DFT results

DFT (r2SCAN) predicts that C1 La6 O1 Sn2 [Fm-3m] has a permittivity at 633 nm (ε1) of 6.4 and a permittivity at 633 nm (ε2) of 15.

DFT (r2SCAN) predicts that YScMgZn intermetallic [P4mm] has a field gradient Vzz (Mg) of -0.21 ×10²¹ V/m², a field gradient's asymmetry (Mg) of 0.00, a quadrupole coupling size (Mg) of 1.03 MHz, a highest NQR line (Mg) of 0.309 MHz, a field gradient Vzz (Zn) of -0.63 ×10²¹ V/m² and a field gradient's asymmetry (Zn) of 0.00.

DFT (r2SCAN) predicts that CrPt6Ag intermetallic [P4/mmm] has a mean Bader charge (Cr) of 1.24 e, a mean Bader charge (Pt) of -0.26 e and a mean Bader charge (Ag) of 0.31 e.

r2SCAN+rVV10 gives Rb2TlMg2Br7 [I4/mmm] a nearest neighbours (Mg–Br) of 2.62 Å, a nearest neighbours (Rb–Br) of 3.38 Å and a nearest neighbours (Tl–Br) of 3.66 Å.